Simulation summary

Cs₂RbUCl₆ (Pmmn, no. 59) was studied in HSE06 hybrid DFT, where its computed energy band gap equals 2.61 eV. Within r2SCAN+U+rVV10, CoSnF₄ (P1̄, no. 2) is found to have a computed energy band gap of 3.43 eV. Experiment gives unstrained WC (P-6m2) a band gap of 0 eV (a metal, no gap). Within HSE06 hybrid DFT, hexagonal tungsten carbide (P6̄m2, no. 187) (-1.2% axial strain in the [11̄00] direction) is found to have a computed energy band gap of 0.00 eV. Mg₂CdZn₂Te₅ (I4̄m2, no. 119) was studied in HSE06 hybrid DFT, where its computed energy band gap equals 2.32 eV. Within HISS, Al2CO (P-4m2) is found to have a computed energy band gap of 2.54 eV. Within HSE06 hybrid DFT, Ba2GeBi2 (P21/c) is found to have a computed energy band gap of 0.44 eV. Within rev-vdW-DF2, Mg₂ZnN₂ (I4/mmm, no. 139) is found to have a computed energy band gap of 0.42 eV. Within GW (G0W0@r2SCAN), CaGeN2 (I-42d) is found to have a computed energy band gap of 4.33 eV. Within HSE06 hybrid DFT, Cu2HgO4 (I41/a) is found to have a computed energy band gap of 1.61 eV. Experimentally, BN (phase not stated) has a band gap of 6.0 eV (indirect). Within HISS, boron nitride (Fmm2, no. 42) is found to have a computed energy band gap of 5.29 eV. Sb₂STe₂ (P2/m, no. 10) (-1% axial strain in the [010] direction) was studied in rev-vdW-DF2 (remark: doubtful: the gap is so narrow that the bands may be crossed or inverted), where its computed energy band gap equals 0.04 eV. AlSCl (P3m1) was studied in r2SCAN0, where its computed energy band gap equals 6.04 eV.